## Ba4SrCaN2Bi2 (Cmmm)
r²SCAN results
unit cell volume (20 atoms): 631.7 Å³

## Hg5Se4Te (Imm2)
Stillinger-Weber (force field) results
unit cell volume: 583.8 Å³
number of formula units Z: 2

## Nb7Ni (R-3m)
GGA-PBEsol results
unit cell volume (hexagonal axes, Z = 6): 800.0 Å³
volume per atom: 16.67 Å³

## ZrS2 (P21/m)
GGA-PBEsol results
unit cell volume: 117.9 Å³
number of formula units Z: 2

## EuRu2C2 (Fddd)
r²SCAN results
unit cell volume (Z = 8): 551.6 Å³
volume per atom: 13.79 Å³

## PtNiSi2 (Pmn2_1)
GGA-PBE results
unit cell volume: 111.1 Å³
number of formula units Z: 2

## Mg3InAlO6 (R3m)
SevenNet-0 (machine-learned potential) results
unit cell volume (hexagonal axes, Z = 3): 404.5 Å³

## Mn6PtPd (Fm-3m)
PET-OMat-S (machine-learned potential) results
unit cell volume (32 atoms): 392.0 Å³
volume per atom: 12.25 Å³